DFT results

Compound  Symmetry  Theory  Calculated insulating-spin bandgap [eV]
monoclinic CdCl6Ir  C2, #5  r2SCAN+rVV10  2.54
rhombohedral Cu3F7Zn  R3m, #160  r2SCAN+U  3.57